Computed values

K$_2$Ag$_2$ZrSe$_4$ (C222) by r²SCAN+rVV10 → net magnetization 0.00 μB/atom
ordered Mg$_{0.5}$Hg$_{0.5}$Te (I$\bar{4}$2d) by r²SCAN → net magnetization 0.00 μB/atom